{"compound": "Ca4Cu2SbAsBi2", "space_group": "Cm, no. 8", "method": "PBEsol", "atomic volume [A^3/atom]": 25.8}
{"compound": "TiAu2", "space_group": "I4/mmm", "system": "+1.6% uniaxial strain along [100]", "method": "PBEsol+DMFT", "maximum long-time d-shell magnetic moment in the paramagnetic phase [μB]": 0.416, "instantaneous d-shell moment (maximum over sites) [μB]": 1.686, "m*/m_band": 1.491}
{"compound": "Sr2ScTaS6", "space_group": "P21/c, no. 14", "method": "r²SCAN", "energy above hull (E_hull) [meV per atom]": 33, "atomization energy per atom [eV per atom]": 5.25, "D_calc [g/cm^3]": 4.35, "formation energy E_f calculated with spin–orbit coupling (SOC) [eV per atom]": -1.920}
{"compound": "beta-Zn(OH)Cl", "method": "r2SCAN+rVV10", "magnetization M [μB per atom]": 0.00}
{"compound": "BaCu2SiTe4", "space_group": "I-42m, no. 121", "method": "r2SCAN+rVV10", "magnetization M [μB per atom]": 0.00}
{"compound": "HfS2", "space_group": "R-3m", "system": "Fe on Hf's site", "method": "r2SCAN+rVV10 with HSE06 band edges", "emission FWHM at 300 K for electron capture in charge state +1 [eV]": 0.31}
{"compound": "Ir(001) on AlF3(01−12) (rhombohedral trifluoride structure)", "method": "r2SCAN+rVV10", "interface spacing [Å]": 2.15}
{"compound": "RbHg2MnBr8", "space_group": "P-1, no. 2", "method": "r2SCAN+U+rVV10", "electron effective mass [m0]": 1.60}